Simulation summary

r2SCAN+U run on Ca₄Mn₃SbO₁₂ (P1̄, #2) finished: cell volume V (20 atoms) = 219.6 Å³
PET-OMat-S (machine-learned potential) run on HfAuAg (I4mm) finished: cell volume (Z = 2) = 112.2 Å³, volume per atom = 18.70 Å³
PBE+U run on BaVP₂O₈ (C2/c, #15) finished: volume of the conventional unit cell = 679.7 Å³, number of atoms in the cell = 48, volume per atom = 14.16 Å³
PET-OMat-S (machine-learned potential) run on Y₂InN₃ (P3̄m1, #164) finished: unit-cell volume = 84.79 Å³, number of formula units Z = 1
r2SCAN+U run on double perovskite Sr₂NiUO₆ finished: conventional cell volume = 272.4 Å³, number of formula units Z = 2, volume per atom = 13.62 Å³
PET-OMat-S (machine-learned potential) run on zinc-blende ZnS (F-43m) finished: volume of the unit cell (8 atoms) = 161.6 Å³
r²SCAN run on Sc₂BiTe (Pbcm, #57) finished: conventional cell volume = 428.2 Å³, number of atoms in the cell = 16
r2SCAN+rVV10 run on cubic TiBr₄ finished: volume of the conventional unit cell (Z = 8) = 1360 Å³
r²SCAN run on ErNiAl (P-62m) finished: unit cell volume (Z = 3) = 157.1 Å³, volume per atom = 17.46 Å³
PBEsol run on zinc-blende CdSe (F-43m) finished: conventional cell volume (8 atoms) = 225.9 Å³
vdW-DF-C09 run on Ir₃Au₅ (P4/mmm, #123) finished: unit-cell volume (Z = 1) = 128.4 Å³
r2SCAN+rVV10 run on Ca₄Bi₂O (I4/mmm, #139) finished: unit-cell volume (14 atoms) = 365.3 Å³, volume per atom = 26.09 Å³
HSE06+D3 run on PbTe (Cmcm, #63) finished: cell volume = 252.8 Å³, number of formula units Z = 4, volume per atom = 31.60 Å³
rev-vdW-DF2 run on ZrSSe (P3m1, #156) finished: volume of the conventional unit cell = 71.63 Å³, number of atoms in the cell = 3
r²SCAN run on Rb₃PO₄ (Pnma, #62) finished: unit cell volume (32 atoms) = 609.6 Å³
r2SCAN+rVV10 run on K₃Tm₂SbTe₆ (C2/m, #12) finished: cell volume V = 826.1 Å³, number of atoms in the cell = 24